Simulation summary

At the r2SCAN+rVV10 level, C$_{14}$H$_{14}$Cl$_2$CuN$_2$O$_2$ (space group P-1) shows an effective density of states for holes at T = 300 K of 1e+21 cm⁻³, an E(VB) − E(VB−1) in the spin channel of the valence-band maximum of 0.43 eV and an energy offset to the valence-band maximum of the other spin channel of 0.04 eV.
According to HSE06, the Au$_{\mathrm{Pt}}$ defect (next to 8 Al, 2 Cu and 1 Pt) in Al$_6$CuNiPt$_2$ (space group Cm) (1 in 6) has a density of states within about 0.4 eV of the Fermi energy of 0.164 states/eV per atom.
According to HSE06, Br$_4$Li$_2$Ni (space group Cmmm) has a calculated minimum direct energy gap of 3.74 eV.
According to r2SCAN+rVV10, Br$_9$Cs$_3$Er$_2$ (space group R-3c) (remark: without LO-TO splitting) has a maximum zone-center phonon frequency (no LO-TO splitting) of 199 1/cm.